DFT results

| crystal | space group | case | functional | remark | result |
|---|---|---|---|---|---|
| Sr5S4Se | C2/m, no. 12 | - | PBEsol | - | hole effective mass mh* harmonically averaged over directions 0.488 m₀; shear modulus (VRH average) 33.36 GPa; Young's modulus (Voigt–Reuss–Hill average) 82.28 GPa; ν (Hill average) 0.233; longitudinal sound velocity vl (polycrystalline) 4.934 km/s |
| Ba4SrAu2O8 | I4/mmm, no. 139 | - | PBEsol | - | hole effective mass mh* harmonically averaged over directions 1.732 m₀; shear modulus (VRH average) 31.25 GPa; Young's modulus (Voigt–Reuss–Hill average) 83.96 GPa; elastic constant C11 122.0 GPa; elastic constant C12 106.0 GPa; elastic constant C13 45.02 GPa |
| Ga2Te5 | C2/m, no. 12 | - | LDA | doubtful: the gap is so narrow that the bands may be inverted | hole effective mass mh* harmonically averaged over directions 0.231 m₀ |
| Cs2SnBrI3 | Immm, no. 71 | - | r²SCAN+D3(BJ) | - | hole effective mass mh* harmonically averaged over directions 0.142 m₀ |
| C5H5FIN | P21/m | - | LDA | doubtful | hole effective mass mh* harmonically averaged over directions 3.094 m₀ |
| HfZr2S2Se4 | P3m1 | - | vdW-DF2 | - | hole effective mass mh* harmonically averaged over directions 0.299 m₀; shear modulus (VRH average) 18.14 GPa; Young's modulus (Voigt–Reuss–Hill average) 45.25 GPa; elastic constant C11 106.1 GPa; elastic constant C12 22.52 GPa |
| GaAlBP3 | Cm, no. 8 | at the lattice parameters of GaAlBAs3 | SCAN | - | hole effective mass mh* harmonically averaged over directions 0.258 m₀ |
| Li2TlICl2 | I-42m, no. 121 | - | PBEsol | - | hole effective mass mh* harmonically averaged over directions 1.103 m₀; highest Γ-point phonon frequency of the simulation cell 391.8 1/cm; formation energy referenced to the P-4m2 phases of Li2TlI3 and Li2TlCl3 -2.682 meV atom⁻¹ |
| beta-Li3N | - | +1.5% shear deformation between [11-20] and [1-100] | PBEsol | - | hole effective mass mh* harmonically averaged over directions 1.137 m₀; strain energy 0.247 meV atom⁻¹; τ 0.612 GPa |
| Sc2InAl2N5 | C2/m, no. 12 | - | mTASK | - | hole effective mass mh* harmonically averaged over directions 0.583 m₀ |
| NaSc2NbO6 | R3 | - | HSE06 | - | hole effective mass mh* harmonically averaged over directions 2.308 m₀; shear modulus (VRH average) 66.98 GPa; Young's modulus (Voigt–Reuss–Hill average) 172.8 GPa; elastic constant C11 257.6 GPa; elastic constant C12 120.4 GPa; elastic constant C13 69.68 GPa |
| RaI4 | P-1, no. 2 | - | PBEsol | - | hole effective mass mh* harmonically averaged over directions 0.993 m₀; shear modulus (VRH average) 5.43 GPa; Young's modulus (Voigt–Reuss–Hill average) 14.35 GPa; ν (Hill average) 0.323; longitudinal sound velocity vl (polycrystalline) 1.901 km/s |
| Al2Ga2SnAs2Se | C2, no. 5 | - | optB86b-vdW | doubtful | hole effective mass mh* harmonically averaged over directions 0.199 m₀ |
| La2YIn3Se6 | C2/m, no. 12 | - | SCAN | - | hole effective mass mh* harmonically averaged over directions 0.283 m₀ |
| Al2SeSCl2 | Pm | -2.4% uniaxial strain along [010] | TASK | - | hole effective mass mh* harmonically averaged over directions 0.731 m₀; median photon energy of the optical transitions 9.670 eV |
| InAl4P5 | R3m | - | BLYP+D3(BJ) | - | hole effective mass mh* harmonically averaged over directions 0.379 m₀ |
| YBr2Cl | P1, no. 1 | - | HLE17 | - | hole effective mass mh* harmonically averaged over directions 1.909 m₀ |
| BaSrZr2O6 | I-42m, no. 121 | - | PBEsol | doubtful | hole effective mass mh* harmonically averaged over directions 2.833 m₀ |
| orthorhombic BaSi2 | - | (010) biaxial strain, ε = +1.5% | r2SCAN | - | hole effective mass mh* harmonically averaged over directions 0.558 m₀; strain energy 2.317 meV atom⁻¹; average of the two in-plane principal stresses (tension taken as positive) 0.853 GPa |
| BaLa2Se4 | Fd-3m, no. 227 | - | r2SCAN | - | hole effective mass mh* harmonically averaged over directions 0.929 m₀ |
| Ca2SrBr6 | P-62m, no. 189 | - | r2SCAN | doubtful | hole effective mass mh* harmonically averaged over directions 0.926 m₀ |
| Pb3ZnS3Se | P3m1 | - | LDA | - | hole effective mass mh* harmonically averaged over directions 0.546 m₀ |
| LiAlC | F-43m, no. 216 | - | PBEsol | - | hole effective mass mh* harmonically averaged over directions 0.424 m₀; shear modulus (VRH average) 140.5 GPa; Young's modulus (Voigt–Reuss–Hill average) 312.3 GPa; elastic constant C11 369.1 GPa; elastic constant C12 16.44 GPa |
| PbCdSe2 | P-4m2, no. 115 | - | r2SCAN | doubtful | hole effective mass mh* harmonically averaged over directions 0.762 m₀ |